DFT results

yttrium tetraboride (space group P4/mbm)
functional: r2SCAN
thermal expansion coefficient along the a axis at 300 K: 5.0 10⁻⁶/K
linear thermal expansion coefficient αb at 300 K: 5.0 10⁻⁶/K
c-axis CTE at 300 K: 6.5 10⁻⁶/K
experiment: linear thermal expansion coefficient = 7.6 10⁻⁶/K (UB4 type, in the basal plane, mean from 298 K to 773-973 K, X-ray diffraction), linear thermal expansion coefficient = 6.4 10⁻⁶/K (along c)